r2SCAN+U predicts that AcBaFeO4 (I4mm) has an energy above hull of 0.0 meV/atom, a density of 7.68 g/cm³ and a formation energy with spin-orbit coupling of -2.857 eV/atom.